{"formula": "V2Te2O7F2", "sg": "P-1", "xc": "r2SCAN+U+rVV10", "elastic stiffness constant C44 [GPa]": 37.0, "elastic stiffness constant C55 [GPa]": 56.2, "elastic stiffness constant C66 [GPa]": 29.9, "elastic stiffness constant C14 [GPa]": 4.3, "elastic stiffness constant C15 [GPa]": -9.1, "elastic stiffness constant C16 [GPa]": 1.5}
{"formula": "Mg2Tl", "sg": "P-62m", "xc": "r²SCAN", "electron-phonon coupling parameter λ_ep": 0.53, "share of the total EPC constant due to the three lowest-frequency phonon branches [%]": 34, "critical temperature for superconductivity [K]": 0.76, "T_c^aniso [K]": 0.83, "critical temperature T_c estimated with McMillan's equation [K]": 0.97, "T_c^AD [K]": 0.99}
{"formula": "tetragonal MgRuSn", "sg": "P4/nmm, #129", "xc": "r²SCAN", "reflectance at 450 nm [%]": 41, "reflectance at 550 nm [%]": 48, "reflectance at 633 nm [%]": 52, "reflectance at 650 nm [%]": 53}
{"formula": "Nd3HoZr4O14", "sg": "R-3m", "case": "(20-25) surface", "xc": "r²SCAN", "surface energy [J m-2]": 1.29}
{"formula": "orthorhombic SrLu2O4 (strontium lutetium oxide)", "sg": "Pnma, #62", "xc": "r²SCAN", "elastic stiffness constant C44 [GPa]": 79.9, "elastic stiffness constant C55 [GPa]": 70.6, "elastic stiffness constant C66 [GPa]": 68.5}
{"formula": "monoclinic Ba4CuInS6", "sg": "P2_1/c, #14", "xc": "r2SCAN+rVV10", "convex hull distance ΔE_hull [meV/atom]": 0.0, "cohesion energy [eV/atom]": 4.72, "theoretical density [g/cm³]": 4.65}
{"formula": "cubic Lu3TiO", "sg": "Pm-3m, #221", "xc": "PBEsol+DMFT", "maximum PM-phase persistent d-shell moment [μB]": 0.771, "highest instantaneous on-site magnetic moment of the d electrons [μB]": 1.782, "effective mass enhancement": 1.357}
{"formula": "trigonal Pt7Cu2", "sg": "P-31m, #162", "xc": "r²SCAN", "shear modulus [GPa]": 80.1, "Young's modulus [GPa]": 217, "Poisson coefficient": 0.35, "theoretical density [g/cm³]": 18.9, "bulk modulus (K) [GPa]": 248, "universal anisotropy index A^U": 0.76}
{"formula": "orthorhombic Ca2PdIrIn", "sg": "Pmmn, #59", "case": "2 + 2 superlattice", "xc": "vdW-DF-C09", "remark": "doubtful: it includes the strain energy of another functional's geometry", "formation enthalpy [eV/atom]": -0.59}
{"formula": "monoclinic Y5Al", "sg": "C2/m, #12", "xc": "r²SCAN", "elastic stiffness constant C46 [GPa]": -3.6}
{"formula": "triclinic FeSi4P4", "sg": "P1, #1", "case": "C atom occupying a P lattice site, site 1a at 0.76 0.64 0.56, in the growth that favours it most", "xc": "r2SCAN with HSE06 band edges", "remark": "further charges may be stable", "ΔE_f(q = +1) with the Fermi energy at the VBM [eV]": 2.36, "ΔE_f(q = -1) with the Fermi energy at the VBM [eV]": 2.44}
{"formula": "triclinic Ba3NbVO7(O2)", "sg": "P1, #1", "xc": "r²SCAN", "theoretical density [g/cm³]": 5.32, "energy relative to competing phases [meV/atom]": 71, "cohesion energy [eV/atom]": 5.93}